Cs3Ag2I2Br3 (space group I4/mmm) / r2SCAN+rVV10 shifted to the HSE06 gap / computed energy difference ΔE (absorption onset minus band gap) 1.79 eV / photon energy at which the direct absorption coefficient reaches 10 μm⁻¹ 4.19 eV / direct absorption coefficient at 589 nm 0.00 per μm / theoretical maximum power conversion efficiency of a 0.5 μm thick solar cell from direct absorption 0.1 %
C15b YMgNi4 / Meep, on r2SCAN / wire-grid polarizer extinction ratio at 193 nm 9.1 dB / wire-grid transmission for the passed polarisation at 193 nm 27 %
Zr3Ti5N8 (space group R-3m), O substituting for N (site 1 of 4), 4.17% O / r2SCAN+SOC / density of states within about 0.4 eV of the Fermi energy 0.385 states/eV per atom
In2TeS (space group Pmn21, No. 31), +2% [001] uniaxial strain / r²SCAN / lowest zone-center optical phonon frequency (negative if imaginary) 35.86 cm^-1 / one-third of the trace of the high-frequency dielectric tensor 10.26 / static refractive index n(0) averaged over directions 3.202
CaTiSiO5 (space group C2/c) / B3LYP / unit cell dimension a 6.665 angstrom / lattice parameter b 8.736 angstrom / c lattice constant 7.104 angstrom / unit cell parameter beta 114.26 deg
CeSbN (space group P4/nmm, No. 129) / r²SCAN / electric field gradient Vzz at Sb -32.4 ×10²¹ V/m² / η of the EFG at Sb 0.00 / absolute value of the nuclear quadrupole coupling constant of antimony 425 MHz / highest-frequency Sb NQR line 127 MHz / electric field gradient Vzz at N 0.64 ×10²¹ V/m² / η of the EFG at N 0.00
W2HfSi2C5 (space group P3m1, No. 156) / r²SCAN / volume per atom 12.4 Å³/atom
Zn0.625Cd0.375S0.8125Se0.1875/MgS on GaAs(001) / HSE06 with spin–orbit coupling / conduction-band offset (MgS minus Zn0.625Cd0.375S0.8125Se0.1875) 0.930 eV / valence-band offset (Zn0.625Cd0.375S0.8125Se0.1875 minus MgS) 1.136 eV / computed Eg(Zn0.625Cd0.375S0.8125Se0.1875) 2.468 eV / computed Eg(MgS) 4.534 eV
yttrium niobium nitride (YNbN2) (space group P63/mmc, No. 194) / HSE06 / computed direct band gap 0.74 eV / calculated density 7.28 g/cm3 / ΔE vs. competing phases -2 meV atom⁻¹
double perovskite Cs2NaYCl6 / r2SCAN+rVV10 / vibrational contribution to the free energy at 50 K 22 meV atom⁻¹ / vibrational contribution to the free energy at 100 K 14 meV atom⁻¹ / vibrational contribution to the free energy at 200 K -15 meV atom⁻¹ / vibrational contribution to the free energy at 298 K -55 meV atom⁻¹ / vibrational contribution to the free energy at 600 K -221 meV atom⁻¹ / vibrational contribution to the free energy at 1000 K -501 meV atom⁻¹
intermetallic MgPd6In (space group P-6m2, No. 187) / r²SCAN / L* value 82 / a* coordinate in CIELAB color space 0.00 / CIE 1976 b* coordinate 3 / CIELAB chroma C* 4
kyanite (Al2SiO5) / r2SCAN with spin–orbit coupling / VB spin splitting 0.00 meV / spin-splitting coefficient αVB 0.00 eV Å / spin splitting ΔCB 0.00 meV / spin-splitting coefficient αCB 0.00 eV Å
Cd3HgS3Se (space group R3m, No. 160) / LDA / ΔHf -0.53 eV per atom
Co4PdPt2Mn2 (space group C2/m) / GGA-PBEsol / calculated density 12.38 g/cm3 / mean distance to the closest neighbouring atom 2.519 angstrom / unit cell dimension a 11.09 angstrom / lattice parameter b 3.629 angstrom / c lattice constant 5.925 angstrom / conventional unit cell angle β 108.5 deg
CaIrZnAl (space group C2/m) / r²SCAN / dNN(Ir–Al) 2.49 angstrom / dNN(Ir–Zn) 2.57 angstrom / dNN(Ca–Ir) 2.95 angstrom
corundum-type Tm2S3 / r²SCAN / Tm-projected ⟨ωph⟩ 105 cm^-1 / S-projected ⟨ωph⟩ 234 cm^-1